Q: What does TM give for PbGeTe₆ in P4/mmm, #123 (remark: doubtful: it includes the strain energy of another functional's geometry)?
A: The heat of formation is 0.0 eV atom⁻¹.

Q: What does r2SCAN meta-GGA give for TaMo₃Ru₄Au₄ in Imm2, #44?
A: The heat of formation is 0.1 eV atom⁻¹.

Q: What does r2SCAN meta-GGA give for NiAgZn4 in C2/m?
A: The heat of formation is -0.1 eV atom⁻¹.

Q: What does r2SCAN meta-GGA give for MgHfPd₂ in P4/mmm, #123?
A: The heat of formation is -0.7 eV atom⁻¹.

Q: What does r2SCAN+rVV10 give for Ba₈IrCu₂ in C2/m, #12?
A: The heat of formation is 0.0 eV atom⁻¹.

Q: What does r2SCAN meta-GGA give for Ta4Ru5Ag in C2/m?
A: The heat of formation is -0.2 eV atom⁻¹.

Q: What does r2SCAN meta-GGA give for In₂AsSe in P4/mmm, #123?
A: The heat of formation is -0.4 eV atom⁻¹.

Q: What does r2SCAN+D3 give for Li₂O in Fm3̄m, #225?
A: The heat of formation is -2.1 eV atom⁻¹.
As measured, it has a formation enthalpy of -597.9 kJ/mol (cubic, 298.15 K).

Q: What does r2SCAN+rVV10 give for AuInMoS₄ in Pc, #7?
A: The heat of formation is -0.6 eV atom⁻¹.

Task: estimate the r2SCAN meta-GGA result for Mg₂Sn₂As₃P in C2, #5.
Answer: heat of formation -0.4 eV atom⁻¹

Task: estimate the PET-OMAD-S (machine-learned potential) result for In4Al3N7 in R3m.
Answer: heat of formation -0.4 eV atom⁻¹

Task: estimate the rev-vdW-DF2 result for HfZr₃C₂N₂ in Pmmm, #47 (remark: doubtful: it includes the strain energy of another functional's geometry).
Answer: heat of formation -1.6 eV atom⁻¹

Task: estimate the r2SCAN+rVV10 result for ScCoNi₃As₄ in Pm, #6.
Answer: heat of formation -0.5 eV atom⁻¹

Task: estimate the r2SCAN meta-GGA result for Ni₂InGe in P2₁/m, #11.
Answer: heat of formation -0.2 eV atom⁻¹

Q: What does r2SCAN meta-GGA give for Sr₃Pd₂Sn₇ in Cmmm, #65?
A: The heat of formation is -0.6 eV atom⁻¹.

Task: estimate the r2SCAN meta-GGA result for LaIr₂Al₁₀ in Cmcm, #63.
Answer: heat of formation -0.6 eV atom⁻¹